Calculated properties

Within r2SCAN+rVV10, a-As–Te–Se (37 at.% As, 29 at.% Te and 34 at.% Se) (remark: a learned potential made the glass) is found to have a vibrational entropy at room temperature of 5.36 k_B per atom and a phonon zero-point energy of 23.3 meV per atom.
Within r2SCAN+rVV10, a-ZnGeWOx (Zn:Ge:W = 56:30:14) (remark: a learned potential made the glass) is found to have a vibrational entropy at room temperature of 2.59 k_B per atom and a phonon zero-point energy of 69.1 meV per atom.
Within r2SCAN+rVV10, amorphous Ge46Si17Se27Te10 (remark: a learned potential made the glass) is found to have a vibrational entropy at room temperature of 4.32 k_B per atom and a phonon zero-point energy of 33.1 meV per atom.
amorphous Sn51Ge29W20 oxide was studied in r2SCAN+rVV10 (remark: a learned potential made the glass), where its vibrational entropy at room temperature equals 2.38 k_B per atom and its phonon zero-point energy equals 73.6 meV per atom.
Within r2SCAN+rVV10, amorphous Sn71Ga29 oxide (remark: a learned potential made the glass) is found to have a vibrational entropy at room temperature of 2.33 k_B per atom and a phonon zero-point energy of 69.6 meV per atom.
Within r2SCAN+rVV10, a-Ge–Se–S (28 at.% Ge, 37 at.% Se and 35 at.% S) (remark: a learned potential made the glass) is found to have a vibrational entropy at room temperature of 4.27 k_B per atom and a phonon zero-point energy of 35.7 meV per atom.
Within r2SCAN+rVV10, amorphous Al61Mg17B14Si8 oxynitride with 12% N (remark: a learned potential made the glass) is found to have a vibrational entropy at room temperature of 1.60 k_B per atom and a phonon zero-point energy of 96.2 meV per atom.
amorphous Ge30Sb19Sn12Te39 was studied in r2SCAN+rVV10 (remark: a learned potential made the glass), where its vibrational entropy at room temperature equals 5.59 k_B per atom and its phonon zero-point energy equals 20.2 meV per atom.
amorphous Ge34Te35Se31 was studied in r2SCAN+rVV10 (remark: a learned potential made the glass), where its vibrational entropy at room temperature equals 5.23 k_B per atom and its phonon zero-point energy equals 24.1 meV per atom.
a-InWSnZnOx (In:W:Sn:Zn = 49:19:18:14) was studied in r2SCAN+rVV10 (remark: a learned potential made the glass), where its vibrational entropy at room temperature equals 2.62 k_B per atom and its phonon zero-point energy equals 65.5 meV per atom.
Within r2SCAN+rVV10, a-LaHfAlOx (La:Hf:Al = 49:31:20) (remark: a learned potential made the glass) is found to have a vibrational entropy at room temperature of 2.68 k_B per atom and a phonon zero-point energy of 62.7 meV per atom.
Within r2SCAN+rVV10, a-Al-Hf-O-N (cation ratio Al:Hf = 55:45, N/(N+O) = 0.42) (remark: a learned potential made the glass) is found to have a vibrational entropy at room temperature of 2.01 k_B per atom and a phonon zero-point energy of 80.2 meV per atom.
a-NbTiGaOx (Nb:Ti:Ga = 58:27:15) was studied in r2SCAN+rVV10 (remark: a learned potential made the glass), where its vibrational entropy at room temperature equals 2.26 k_B per atom and its phonon zero-point energy equals 72.7 meV per atom.
Within r2SCAN+rVV10, a-Al-Si-O-N (cation ratio Al:Si = 50:50, N/(N+O) = 0.1) (remark: a learned potential made the glass) is found to have a vibrational entropy at room temperature of 1.59 k_B per atom and a phonon zero-point energy of 99.0 meV per atom.
a-Na2O-K2O-BaO-Al2O3-SiO2-P2O5 (12.3 mol% BaO, 10.9 mol% K2O, 9.2 mol% Na2O, 8.1 mol% Al2O3 and 2.4 mol% SiO2, balance P2O5) was studied in r2SCAN+rVV10 (remark: a learned potential made the glass), where its vibrational entropy at room temperature equals 2.15 k_B per atom and its phonon zero-point energy equals 95.0 meV per atom.
amorphous silicon (2.332 g/cm3) was studied in r2SCAN+rVV10 (remark: a learned potential made the glass), where its vibrational entropy at room temperature equals 2.48 k_B per atom and its phonon zero-point energy equals 58.9 meV per atom.